Simulation summary

| compound | symmetry | functional | remark | result |
|---|---|---|---|---|
| 2H-MoTe2 | P63/mmc | r²SCAN+D4 | - | magnetic moment per formula unit 0.00 μB |
| V8CuO20 | P2/m | r2SCAN meta-GGA | the magnetic order is undecided | net magnetic moment 1.00 μB/formula unit |
| Ni13Fe2Mo11 | R-3m | DFT (PBE) | another spin order may be lower | total magnetic moment 4.81 μB per formula unit |
| AlMg2Li | Fm-3m | r2SCAN meta-GGA | - | magnetic moment 0.00 μB/formula unit |
| Mn2VGe | P4/mmm | OFR2 | - | net magnetic moment 0.99 μB/formula unit |
| TaHfTbN4 | Pbca | r2SCAN meta-GGA | 4f moments left out | net magnetic moment 0.00 μB/formula unit |
| LaCe3Ni4Bi4 | P-43m | r2SCAN meta-GGA | another spin order may be lower | net magnetic moment 2.67 μB per formula unit |
| Ru2CaO5 | Immm | r2SCAN meta-GGA | the magnetic order is undecided | total spin moment per formula unit 0.00 μB |
| Heusler SnTiPd2 | Fm-3m | LAK | - | magnetic moment per formula unit 0.00 μB |
| Ni2LiSi | Fm-3m | r2SCAN meta-GGA | - | M_tot 0.00 μB per formula unit |
| NiP4O11 | P-1 | r²SCAN+U | the magnetic order is undecided | magnetic moment per formula unit 2.00 μB |
| Na4ZnO3 | Cc | r2SCAN meta-GGA | - | total spin moment per formula unit 0.00 μB |
| Ga6Fe6Mn | Immm | r2SCAN meta-GGA | - | magnetic moment per formula unit 16.98 μB |
| NiLaO3 | P21/m | HSE06 hybrid DFT | the magnetic order is undecided | total magnetic moment 1.0 μB per formula unit |
| MnSrOTe | Cmcm | DFT (PBE) | another spin order may be lower | M_tot 3.74 μB per formula unit |
| NbCrCaO5 | C2/c | PBE+U | - | net magnetic moment 0.00 μB/formula unit |
| AlBS3 | Cc | r2SCAN meta-GGA | - | magnetic moment 0.00 μB per formula unit |
| NiZnNBr | R3m | PBE+D3(BJ) | not the ground state | net magnetic moment 1.84 μB/formula unit |
| Co7LiCu4 | Pmm2 | r2SCAN meta-GGA | another spin order may be lower | magnetic moment 12.21 μB per formula unit |
| Ti5Si2P2 | Cmce | DFT (PBEsol) | - | M_tot 0.00 μB per formula unit |
| RbAg7Co2O6 | C2/m | r2SCAN meta-GGA | - | magnetic moment 0.00 μB per formula unit |
| BiTlSe2 | R-3m | r2SCAN meta-GGA | - | total magnetic moment 0.00 μB per formula unit |
| Cu2Sb2Si2O11 | C2/m | r²SCAN+D4 | the magnetic order is undecided | total magnetic moment 2.00 μB per formula unit |
| SnHf3N | Pm-3m | r²SCAN+rVV10 | - | total magnetic moment 0.00 μB per formula unit |
| La4O5S | P-3m1 | r2SCAN meta-GGA | - | magnetic moment per formula unit 0.00 μB |
| Rh2O3(II)-type In2O3 | - | r2SCAN meta-GGA | - | total spin moment per formula unit 0.00 μB |
| InRh2H2 | I4/mmm | r2SCAN meta-GGA | - | net magnetic moment 0.00 μB per formula unit |
| RuCo5Cu2 | P-6m2 | GAM | another spin order may be lower | magnetic moment 9.25 μB per formula unit |
| Hg4Te3Se | Pmn21 | r²SCAN+rVV10 | - | total magnetic moment 0.00 μB per formula unit |
| PbLa2S4 | Pnma | r²SCAN+rVV10 | - | total spin moment 0.00 μB/formula unit |
| VSn2O5 | C2/m | r²SCAN+U+rVV10 | the magnetic order is undecided | net magnetic moment 2.39 μB per formula unit |
| Na4O3H2 | I4/mmm | r²SCAN+rVV10 | - | magnetic moment per formula unit 0.00 μB |